Computed values

r²SCAN+rVV10 shifted to the HSE06 gap predicts that C7H11N3O3 (space group P-1) has a direct absorption onset at α = 1 μm⁻¹ of 3.79 eV, a computed onset–gap separation (E_onset − E_gap) of 0.15 eV, a direct absorption onset at α = 10 μm⁻¹ of 3.92 eV, a coefficient of direct absorption for 589 nm light of 0.00 per μm and an ideal solar cell efficiency for a 0.5 μm thick absorber with direct absorption only of 0.4 %.
r²SCAN shifted to the HSE06 gap predicts that La2Bi4O9 (space group P-3c1) has a direct absorption onset at α = 1 μm⁻¹ of 3.80 eV, a computed onset–gap separation (E_onset − E_gap) of 0.76 eV, a direct absorption onset at α = 10 μm⁻¹ of 4.19 eV, a coefficient of direct absorption for 589 nm light of 0.00 per μm and an ideal solar cell efficiency for a 0.5 μm thick absorber with direct absorption only of 0.4 %.
r²SCAN shifted to the HSE06 gap gives Sr2ScGaO5 (space group Cmc2_1) a direct absorption onset at α = 1 μm⁻¹ of 5.11 eV, a computed onset–gap separation (E_onset − E_gap) of 0.18 eV, a direct absorption onset at α = 10 μm⁻¹ of 6.02 eV, a coefficient of direct absorption for 589 nm light of 0.00 per μm and an ideal solar cell efficiency for a 0.5 μm thick absorber with direct absorption only of 0.0 %.
r²SCAN+rVV10 shifted to the HSE06 gap gives C16H17NO4S2 (space group P-1) a direct absorption onset at α = 1 μm⁻¹ of 3.18 eV, a computed onset–gap separation (E_onset − E_gap) of 0.11 eV, a direct absorption onset at α = 10 μm⁻¹ of 3.23 eV, a coefficient of direct absorption for 589 nm light of 0.00 per μm and an ideal solar cell efficiency for a 0.5 μm thick absorber with direct absorption only of 2.9 %.